Computed values

ScInTe3 (Cmc21) was studied in r2SCAN, where its unit cell volume equals 688.0 Å³ and its number of atoms in the cell equals 20.
Within r2SCAN, La2Ni17 (P6/mmm) is found to have a conventional cell volume (Z = 1) of 242.8 Å³.
Within PBEsol, BaBiBS4 (C2/m) is found to have a unit cell volume (28 atoms) of 661.0 Å³.
SrGaAl2Si (P-3m1) was studied in PBE, where its unit-cell volume equals 235.4 Å³ and its number of atoms in the cell equals 10.